compound  symmetry  functional  result
Ru2TiGe  Fm-3m, No. 225  r2SCAN  volume of the unit cell 220.3 Å³; number of atoms in the cell 16
Ba2SrCu6Ga3  C2/m, No. 12  r2SCAN  volume of the unit cell (Z = 2) 525.7 Å³; volume per atom 21.90 Å³
Au3In3Sn2  Pmm2, No. 25  PBEsol  volume of the unit cell (8 atoms) 178.5 Å³; volume per atom 22.31 Å³
ZnSnBi2  I-42d, No. 122  PET-OMat-S (machine-learned potential)  volume of the unit cell (Z = 4) 581.6 Å³; volume per atom 36.35 Å³
ZrMoPd6  Pmm2, No. 25  PBE  volume of the unit cell (8 atoms) 126.2 Å³
PdPtAl4  P4/mmm  r2SCAN  volume of the unit cell 102.8 Å³; number of atoms in the cell 6
CoNiCu  P3m1  PBEsol  volume of the unit cell (Z = 1) 32.05 Å³; volume per atom 10.68 Å³
ScTaZr6  P-6m2, No. 187  BEEF-vdW  volume of the unit cell 181.7 Å³; number of atoms in the cell 8; volume per atom 22.72 Å³
CaNi3  R-3m, No. 166  r2SCAN  volume of the unit cell (hexagonal axes, 36 atoms) 510.1 Å³
Ti2GeWN6  Pc, No. 7  r2SCAN  volume of the unit cell (Z = 4) 495.6 Å³
LiSnS2  R-3m, No. 166  CHGNet 0.3.0 (machine-learned potential)  volume of the unit cell (hexagonal axes) 241.7 Å³; number of atoms in the cell 12
NaLi2Au3C6  R32  r2SCAN  volume of the unit cell (hexagonal axes, 36 atoms) 635.3 Å³; volume per atom 17.65 Å³